First-principles data

Formula & Space group & System & Theory & Remark & Energy gap of the paramagnetic phase in the DMFT optical-response calculation [eV] & Reflectivity at 633 nm (DMFT) [%] & Optical absorption coefficient α at λ = 633 nm (DMFT) [per μm] & DMFT optical spectral weight below 0.5 eV relative to band theory [%] & α$_{sol}$ (flat metal surface, DMFT) [%] & DMFT luminous transmittance of a 10 nm thick metallic film [%] \\
\hline
iron oxide Fe$_9$O$_{10}$ & P-1 & double counting: fixed, bands: pbesol, kelvin: 600, wavelength: 633 & PBEsol+DMFT at 600 K with no U on the anions and a fixed double counting & as a metal, which may be false & 0.0 & 25 & 23.3 & 13 & 72 & 60 \\